Computed values

MgHg3SeTe3 (P3m1) was studied in HSE, where its cell volume V equals 267.7 Å³, its number of atoms in the cell equals 8 and its volume per atom equals 33.46 Å³.
orthorhombic ThPS (Imma) was studied in r²SCAN, where its cell volume V (24 atoms) equals 518.6 Å³ and its volume per atom equals 21.61 Å³.
Within r²SCAN, rhombohedral SnSb (R-3m) is found to have a cell volume V (hexagonal axes) of 697.2 Å³ and a number of formula units Z of 12.
Na2SrCdAs2 (Pmc21) was studied in r2SCAN+rVV10, where its cell volume V (12 atoms) equals 295.8 Å³ and its volume per atom equals 24.65 Å³.
PtZrSe4 (P-3m1) was studied in DFT-LDA, where its cell volume V (12 atoms) equals 256.8 Å³ and its volume per atom equals 21.40 Å³.
Within GGA-PBEsol, tetragonal IrO<sub>2</sub> (P4<sub>2</sub>/mnm) is found to have a cell volume V of 63.65 Å³, a number of atoms in the cell of 6 and a volume per atom of 10.61 Å³.
Within r²SCAN, Zr6AgIn5 (Cmmm) is found to have a cell volume V (Z = 2) of 517.7 Å³.
Within SCAN+rVV10, TiSe2 (P42/mnm) is found to have a cell volume V of 135.0 Å³, a number of atoms in the cell of 6 and a volume per atom of 22.50 Å³.